Computed values

PET-OMat-S (machine-learned potential) gives monoclinic Y4Hf2As3P3 (space group No. 8) a cell volume V of 524.2 Å³ and a number of formula units Z of 2.
DFT-PBEsol gives rhombohedral KIrS2 (space group No. 160) a cell volume V (hexagonal axes, 12 atoms) of 237.2 Å³ and a volume per atom of 19.77 Å³.
DFT-PBE gives rock-salt LaS a cell volume V of 203.5 Å³ and a number of atoms in the cell of 8.
rMS-RPBEl gives tetragonal SrLaGa4 (space group No. 119) a cell volume V of 298.7 Å³ and a number of atoms in the cell of 12.